Computed values

CrFe2 in P-3m1 | r2SCAN | energy above the convex hull: 190 meV atom⁻¹ | cohesive energy per atom: 4.08 eV atom⁻¹ | D(EF): 0.81 per eV per atom | Sommerfeld parameter γ from the bare DOS at EF: 5.73 mJ/(mol K²) | ρ: 7.91 g/cm3
Y8IrIn3 in P63mc | r2SCAN | energy above the convex hull: 0.0 meV atom⁻¹ | cohesive energy per atom: 4.55 eV atom⁻¹ | D(EF): 0.09 per eV per atom | Sommerfeld parameter γ from the bare DOS at EF: 2.5 mJ/(mol K²) | ρ: 6.19 g/cm3 | ΔHf (incl. SOC): -0.609 eV atom⁻¹